Simulation summary

Task: estimate the r2SCAN result for ZrGe2O6 (space group P42/mnm).
Answer: electronic permittivity by r2SCAN 4.34

Q: What does r2SCAN give for LiNbO3-type zinc metastannate?
A: The electronic permittivity by r2SCAN is 4.30.

Task: estimate the r2SCAN result for monoclinic PaSr2P3 (space group C2/m).
Answer: electronic permittivity by r2SCAN 10.17

Q: What does r2SCAN give for monoclinic AlRb6Sb3 (space group P21/m)?
A: The electronic permittivity by r2SCAN is 6.10.